Computed values

Al$_2$PtCo [No. 4] by PBEsol+DMFT -> electronic specific heat coefficient 12.176 mJ/(mol K²)
CoFeTiSi [No. 131] by PBEsol+DMFT -> electronic specific heat coefficient 8.872 mJ/(mol K²)
GdRh3C [Pm-3m] by r²SCAN -> hull distance 7 meV per atom, cohesive energy per atom 6.09 eV/atom, DOS at the Fermi level 0.11 per eV per atom, band-structure Sommerfeld coefficient γ$_{band}$ 1.25 mJ/(mol K²), mass per unit volume 10.98 g cm⁻³
Y2Pt3Ga5 [Cmc21] by r²SCAN -> hull distance 3 meV per atom, cohesive energy per atom 4.92 eV/atom, DOS at the Fermi level 0.40 per eV per atom, band-structure Sommerfeld coefficient γ$_{band}$ 9.5 mJ/(mol K²), mass per unit volume 10.29 g cm⁻³, formation energy E$_f$ calculated with spin–orbit coupling (SOC) -0.962 eV/atom
Ir$_4$B [No. 11] by PET-MAD, harmonic, on a structure that the potential relaxed and DFT didn't -> ω$_{upper}$/ω$_{lower}$ of the lowest phonon gap (MLIP, 1 if none) 2.17, vibrational zero-point energy calculated with a machine learning force field 41.8 meV per atom, MLIP vibrational entropy S$_{vib}$ at 298 K 152.5 J/(mol K)
La$_3$SbTe$_2$ [No. 164] by r²SCAN+rVV10 -> hull distance 7 meV per atom, cohesive energy per atom 5.18 eV/atom, DOS at the Fermi level 0.52 per eV per atom, band-structure Sommerfeld coefficient γ$_{band}$ 7.38 mJ/(mol K²), mass per unit volume 6.44 g cm⁻³, formation energy E$_f$ calculated with spin–orbit coupling (SOC) -1.759 eV/atom
Sn$_2$Pd$_4$MgLi [No. 166] by r²SCAN -> hull distance 0.0 meV per atom, cohesive energy per atom 3.93 eV/atom, DOS at the Fermi level 0.35 per eV per atom, band-structure Sommerfeld coefficient γ$_{band}$ 6.64 mJ/(mol K²), mass per unit volume 8.89 g cm⁻³, formation energy E$_f$ calculated with spin–orbit coupling (SOC) -0.648 eV/atom
RhGeO$_4$ [No. 65], under uniaxial strain of +2% in the [010] direction, other dimensions fixed by PBEsol+DMFT -> electronic specific heat coefficient 14.484 mJ/(mol K²)
Ag$_5$ScLa$_6$ [No. 65] by r²SCAN -> hull distance 50 meV per atom, cohesive energy per atom 3.67 eV/atom, DOS at the Fermi level 0.76 per eV per atom, band-structure Sommerfeld coefficient γ$_{band}$ 21.6 mJ/(mol K²), mass per unit volume 6.95 g cm⁻³
Yb$_2$BaSb$_2$ [No. 164] by r²SCAN+rVV10 -> hull distance 58 meV per atom, cohesive energy per atom 3.65 eV/atom, DOS at the Fermi level 0.90 per eV per atom, band-structure Sommerfeld coefficient γ$_{band}$ 10.60 mJ/(mol K²), mass per unit volume 6.41 g cm⁻³, formation energy E$_f$ calculated with spin–orbit coupling (SOC) -1.173 eV/atom
RuCs$_6$F$_{12}$ [No. 148] by r²SCAN -> hull distance 54 meV per atom, cohesive energy per atom 3.59 eV/atom, DOS at the Fermi level 0.43 per eV per atom, band-structure Sommerfeld coefficient γ$_{band}$ 19.2 mJ/(mol K²), mass per unit volume 3.46 g cm⁻³
InAlO3 [R3c] by GGA-PBEsol -> lowest zone-center optical phonon frequency (negative if imaginary) 145.0 cm⁻¹, relative permittivity ε$_r$ (electronic contribution, averaged over directions) 4.213, directionally averaged linear coefficient of thermal expansion (CTE) at 300 K 5.633 ppm/°C, average Grüneisen parameter at 300 K 0.994, heat capacity at 300 K under constant pressure 92.05 J/(mol K), entropy at 298.15 K 80.10 J/(mol K)
Cu$_2$O$_3$ [No. 65] by r²SCAN -> isochoric molar heat capacity at 50 K 11.5 J/(mol K), isochoric molar heat capacity at 100 K 36.0 J/(mol K), isochoric molar heat capacity at 200 K 74.0 J/(mol K), isochoric molar heat capacity at 298 K 95.0 J/(mol K), isochoric molar heat capacity at 600 K 115.5 J/(mol K), isochoric molar heat capacity at 1000 K 121.5 J/(mol K)
Mg6AgIn5 [Cmmm] by r²SCAN -> hull distance 14 meV per atom, cohesive energy per atom 2.23 eV/atom, DOS at the Fermi level 0.36 per eV per atom, band-structure Sommerfeld coefficient γ$_{band}$ 10.3 mJ/(mol K²), mass per unit volume 5.24 g cm⁻³
Ag2Zn7Al2 [C2/m] by r²SCAN -> hull distance 68 meV per atom, cohesive energy per atom 2.07 eV/atom, DOS at the Fermi level 0.23 per eV per atom, band-structure Sommerfeld coefficient γ$_{band}$ 5.8 mJ/(mol K²), mass per unit volume 6.97 g cm⁻³
In$_3$NaRb$_2$Te$_6$ [No. 72], temperature: 300 by self-consistent phonons (a learned potential corrected by r²SCAN+rVV10, on DFT's structure as the potential relaxed it when warm) -> SCPH lowest static phonon frequency of the superlattice at 300 K with an interatomic potential corrected to the r2SCAN level 16 cm⁻¹, lowest static phonon frequency among unit-cell-doubling modes at 300 K from SCPH using an r²SCAN-corrected interatomic potential 16 cm⁻¹, static frequency of the lowest-lying zone-centre optic mode at 300 K by SCPH with an interatomic potential corrected to the r2SCAN level 29 cm⁻¹, SCPH anharmonicity parameter σ at T = 300 K with quantum nuclear motion, using an interatomic potential corrected to the r2SCAN level 0.25, F$_{vib}$(300 K, SCPH, r2SCAN-corrected MLIP) -70.3 meV per atom, lattice vibrational entropy at T = 300 K (SCPH, ML force field corrected to r2SCAN) 575 J/(mol K)